Computed values

r2SCAN gives BaNi$_2$Cd (space group Pmma) (remark: the magnetic order is undecided) a total spin moment per formula unit of 0.4 μB.